Calculated properties

Compound  Symmetry  System  Theory  Result  experiment
ordered Zn0.25Hg0.75Te  R3m, no. 160  -  BEEF-vdW  frequency of the lowest Γ-point optical mode (negative values denote imaginary frequencies) 16.26 cm⁻¹  -
Ta5W  P-3m1, no. 164  pressurized to 8 GPa  EAM (force field)  frequency of the lowest Γ-point optical mode (negative values denote imaginary frequencies) 93.55 cm⁻¹  -
Fe3Ge2Sn  P6/mmm, no. 191  -  PBEsol  frequency of the lowest Γ-point optical mode (negative values denote imaginary frequencies) 88.16 cm⁻¹  -
barium metasilicate  R-3m, no. 166  uniaxial strain ε = -3% along [1-100]  r2SCAN  frequency of the lowest Γ-point optical mode (negative values denote imaginary frequencies) 112.3 cm⁻¹; average high-frequency dielectric constant 3.676; isotropically averaged refractive index n(λ → ∞) 1.917  unstrained BaSiO3 (amorphous): refractive index 1.646 (at 589 nm)
BeHg4Te5  I-4, no. 82  -  r2SCAN  frequency of the lowest Γ-point optical mode (negative values denote imaginary frequencies) 24.37 cm⁻¹  -
GeO6SiSn  P312, no. 149  under biaxial strain of -4.5% in the (0001) plane, other dimensions fixed  rigid-ion Morse (force field)  frequency of the lowest Γ-point optical mode (negative values denote imaginary frequencies) 239.1 cm⁻¹  -
calcium orthostannate  Pbam, no. 55  -  r2SCAN+D3(BJ)-ATM  frequency of the lowest Γ-point optical mode (negative values denote imaginary frequencies) 108.1 cm⁻¹; average high-frequency dielectric constant 3.660; isotropically averaged refractive index n(λ → ∞) 1.913  -
C4HfSiZr2  P3m1, no. 156  -  r2SCAN  frequency of the lowest Γ-point optical mode (negative values denote imaginary frequencies) 53.04 cm⁻¹; lattice thermal conductivity at 300 K, averaged over x, y and z 29.25 W/mK; lattice thermal conductivity perpendicular to the c axis at 300 K 37.89 W/mK; mean phonon thermal conductivity κph at 300 K, excluding phonon-isotope scattering 31.14 W/mK  -
BiPSc2  P6_3/mmc, no. 194  (11-20)-plane biaxial strain: +1.5%  PBEsol  frequency of the lowest Γ-point optical mode (negative values denote imaginary frequencies) 46.04 cm⁻¹  -
ordered Mg0.4Zn0.6S0.8Se0.2  R3m, no. 160  -  PBEsol  frequency of the lowest Γ-point optical mode (negative values denote imaginary frequencies) 40.45 cm⁻¹; average high-frequency dielectric constant 5.468; lattice thermal conductivity perpendicular to the c axis at 300 K 13.88 W/mK; isotropically averaged refractive index n(λ → ∞) 2.338  -
BeCaHN  P3m1, no. 156  -  SevenNet-0 (machine-learned potential)  frequency of the lowest Γ-point optical mode (negative values denote imaginary frequencies) 272.7 cm⁻¹  -
As5GaIn6P2  R3m, no. 160  -  PBEsol  frequency of the lowest Γ-point optical mode (negative values denote imaginary frequencies) 26.05 cm⁻¹  -
BrMgO6Tl  P312, no. 149  at the lattice parameters of MgTlO6I  r2SCAN  frequency of the lowest Γ-point optical mode (negative values denote imaginary frequencies) 81.45 cm⁻¹  -
AsGeTe2Ti2  P-4m2, no. 115  at the lattice parameters of Ti2SiAsTe2  LDA  frequency of the lowest Γ-point optical mode (negative values denote imaginary frequencies) 72.76 cm⁻¹  -
Mg5O2Te3  I-4m2, no. 119  -  r2SCAN+D4  frequency of the lowest Γ-point optical mode (negative values denote imaginary frequencies) 20.06 cm⁻¹; average high-frequency dielectric constant 4.927; isotropically averaged refractive index n(λ → ∞) 2.220; signed birefringence (nε − nω) 0.066  -
LuAl2Si2  P-3m1  -  HSE06  frequency of the lowest Γ-point optical mode (negative values denote imaginary frequencies) 153.4 cm⁻¹  -
O6SnSr2Zr  C2/m, no. 12  -  PBEsol  frequency of the lowest Γ-point optical mode (negative values denote imaginary frequencies) 73.78 cm⁻¹  -
Hf4Au4InGa3  P-43m  at 4 GPa  PBEsol  frequency of the lowest Γ-point optical mode (negative values denote imaginary frequencies) 82.61 cm⁻¹  -
PtSi2Y3Zn3  P-62m, no. 189  -  PET-OMat-S (machine-learned potential)  frequency of the lowest Γ-point optical mode (negative values denote imaginary frequencies) 100.7 cm⁻¹  -
ordered In0.5Ga0.5P0.5As0.5  P3m1, no. 156  (10-10)-plane biaxial strain: -0.8%  PBEsol  frequency of the lowest Γ-point optical mode (negative values denote imaginary frequencies) 32.60 cm⁻¹  -
α-lead dioxide  Pbcn, no. 60  +1% strain along the [100] axis, no transverse cell relaxation  PBEsol  frequency of the lowest Γ-point optical mode (negative values denote imaginary frequencies) 77.31 cm⁻¹  -
Cu2GeMnS2Te2  Fmm2, no. 42  -  PBEsol  frequency of the lowest Γ-point optical mode (negative values denote imaginary frequencies) 43.15 cm⁻¹  -
ordered AlP0.2Sb0.8  I-4, no. 82  -  PBEsol  frequency of the lowest Γ-point optical mode (negative values denote imaginary frequencies) 79.60 cm⁻¹; average high-frequency dielectric constant 11.48; lattice thermal conductivity at 300 K, averaged over x, y and z 24.40 W/mK; lattice thermal conductivity perpendicular to the c axis at 300 K 24.16 W/mK; c-axis lattice thermal conductivity at 300 K 24.88 W/mK; mean phonon thermal conductivity κph at 300 K, excluding phonon-isotope scattering 24.74 W/mK  -
InSe3Sn  P-31m, no. 162  -  LDA  frequency of the lowest Γ-point optical mode (negative values denote imaginary frequencies) 40.49 cm⁻¹  -